DFT (r2SCAN) run on LaAgGa₂Al (space group I4̄m2) finished: unit cell volume = 204.5 Å³, number of formula units Z = 2
PET-OMAD-S (machine-learned potential) run on TaW₂Ga (space group P4/mmm) finished: conventional cell volume (4 atoms) = 63.15 Å³
r2SCAN+U run on LiFeV2O7 (space group Cc) finished: unit cell volume (Z = 4) = 572.0 Å³
rev-vdW-DF2 run on SiAs₂CSe₅ (space group P3m1) finished: volume of the conventional unit cell = 180.7 Å³, number of formula units Z = 1
r2SCAN+U run on MgMn(CO₃)₂ (space group R3̄) finished: unit cell volume (hexagonal axes) = 293.7 Å³, number of formula units Z = 3, volume per atom = 9.790 Å³
PET-OMat-S (machine-learned potential) run on BaRu₂O₆ (space group P3̄1m) finished: unit cell volume (9 atoms) = 137.8 Å³
DFT (r2SCAN) run on MnCo2Ge (space group Fm-3m) finished: unit cell volume = 183.8 Å³, number of atoms in the cell = 16
r2SCAN+rVV10 run on W₃S₁₄ (space group Cm) finished: cell volume V = 787.1 Å³, number of formula units Z = 2
DFT (LDA) run on SnGe₅C₂ (space group Cmm2) finished: unit cell volume = 275.0 Å³, number of formula units Z = 2, volume per atom = 17.19 Å³
vdW-DF3-opt1 run on Mg3ZnGa2Al3 (space group P-62m) finished: cell volume = 160.7 Å³, number of formula units Z = 1
DFT (LDA) run on Cu4Al3 (space group R3) finished: volume of the unit cell (hexagonal axes, Z = 3) = 260.0 Å³
PET-OMat-S (machine-learned potential) run on Heusler TmAu₂In (space group Fm3̄m) finished: unit cell volume (16 atoms) = 331.8 Å³
DFT (PBE) run on Ru4GeSi (space group P-6m2) finished: unit cell volume = 83.07 Å³, number of formula units Z = 1
hybrid DFT (HSE06) run on Sc₂NiAl (space group P4/mmm) finished: volume of the unit cell = 70.69 Å³, number of formula units Z = 1, volume per atom = 17.67 Å³
DFT (LDA) run on Hg₄MgS₄Te (space group Imm2) finished: unit cell volume = 518.1 Å³, number of formula units Z = 2, volume per atom = 25.90 Å³
PBE+D3(BJ) run on ScSbSeTe₂ (space group Cm) finished: unit cell volume (Z = 4) = 556.9 Å³